First-principles data

With r2SCAN+rVV10, we obtain for R3m InSe(0001) on I41/a SrWO4(101), fit 2 a work of separation of 0.294 J/m², a shortest distance across the interface of 3.08 Å and an interface dipole barrier of 0.264 eV.
With r2SCAN+rVV10, we obtain for the hexagonal MoS2(0001)/trigonal CaZn2P2(0001) interface a work of separation of 0.408 J/m², a shortest distance across the interface of 2.88 Å and an interface dipole barrier of -0.00552 eV.
Calculations on Pm-3m VIr3(110) on R3m GeTe(11-20) with r2SCAN+rVV10 (remark: this method failed a lab check: work of separation) yield a work of separation of 3.02 J/m².
Calculations on the orthorhombic CaH2(100)/cubic Ge(111) interface, lattice match 3 with r2SCAN+rVV10 yield a work of separation of 1.24 J/m², a shortest distance across the interface of 1.57 Å and an interface dipole barrier of -1.16 eV.
With r2SCAN+rVV10, we obtain for the zinc-blende AlSb(110)/tetragonal SnO2(101) interface, lattice match 2 a work of separation of 1.84 J/m², a shortest distance across the interface of 1.75 Å and an interface dipole barrier of -0.599 eV.
With r2SCAN+rVV10, we obtain for the cubic Ca(100)/orthorhombic Sr3Sn2O7(100) interface (remark: this method failed a lab check: work of separation) a work of separation of 1.40 J/m².
With r2SCAN+rVV10, we obtain for P6/mmm ThNi2(10-11) on Pnma NiSi(001) a work of separation of 3.68 J/m², a shortest distance across the interface of 2.15 Å and a contact potential difference Φ(ThNi2) − Φ(NiSi) of -1.37 eV.
Calculations on the Fe(110)/ZrO2(110) (polar orthorhombic hafnia type) interface with r2SCAN+rVV10 (remark: this method failed a lab check: a work of adhesion's change between two substrates) yield a work of separation of 1.68 J/m², a W_adh (upper limit 2 × metal surface energy) of 1.68 J/m² and an angle of contact of 114 °. In the lab, Fe on ZrO2 shows a work of adhesion of 1.37 J/m² (liquid metal, in Ar + H2, sessile drop contact angle).